DFT results

Ba3SiS4O (space group R3m) | r²SCAN | volume of the unit cell (hexagonal axes, 27 atoms): 757.7 Å³ | volume per atom: 28.06 Å³
YGa (space group Cmcm) | PBEsol | volume of the unit cell (8 atoms): 185.3 Å³
Y3InGa3AlN8 (space group Pm) | PET-OMAD-S+D3(BJ) (machine-learned potential) | volume of the conventional unit cell: 220.5 Å³ | number of atoms in the cell: 16
Ba3CaRu2O9 (space group P-3m1) | PBEsol | volume of the conventional unit cell (15 atoms): 202.3 Å³ | volume per atom: 13.49 Å³